Simulation summary

Crystal, Space group, Case, Method, Remark, Result
orthorhombic Zn2SiO5, Imm2, -, r2SCAN, -, electron effective mass along [010] 0.50 mₑ; a-axis electron effective mass 0.53 mₑ; effective electron mass in the c direction 0.57 mₑ
monoclinic InGeF3, P21, -, r²SCAN+rVV10, -, in-plane electron mass 0.43 mₑ; density of states effective mass for electrons 0.58 mₑ; CB effective density of states at 300 K 1.1e+19 per cm³; energy separation to the next conduction band 1.03 eV; hole eff. mass 1.6 mₑ; in-plane mh* 2.0 mₑ
monoclinic double perovskite Sr2InNbO6, -, Sr-site Dy, r²SCAN with HSE06 band edges, further charges may be stable, number of unpaired spins in the +1 charge state (4f electrons not counted) 0.00; number of unpaired spins in the 0 charge state (4f electrons not counted) 1; number of unpaired spins in the -3 charge state (4f electrons not counted) 0.00
Zr6Co5Rh, Cmmm, -, r2SCAN, -, worst-axis ρ0λ 15.5 ×10⁻¹⁶ Ω m²; spin polarization of the current 22 %
tetragonal EuNiSn3, I4mm, -, r2SCAN, -, cell volume per atom 23.9 Å3/atom
RbNpF6, R-3, -, r²SCAN+U, -, energy above the hull (EAH) 0.0 meV atom⁻¹; calculated density 5.27 g cm⁻³
marcasite-type iron diselenide, -, "(010) surface plane, outermost layer Se, subsurface Fe, from the bulk band edges", r2SCAN, -, conduction band minimum below the vacuum level 4.23 eV
tetragonal Ta3Si2, P4/mbm, -, r2SCAN, -, incompressibility 225 GPa
tetragonal LiMg2Al5Te10, I-4, -, r²SCAN+rVV10, -, cell volume per atom 31.7 Å3/atom
Cd5OS4, I-4m2, "O on S's site, site 4f at 0 0.5 0.66, in the growth that favours it most", r²SCAN with HSE06 band edges, -, energy of formation for net charge 0 with the electron chemical potential at the VBM 0.24 eV
orthorhombic Au3Al, Immm, -, HSE06, -, ΔEf -0.25 eV/atom
orthorhombic Sr2NbWN5, Cmc21, -, HSE06, -, calculated bandgap energy 3.01 eV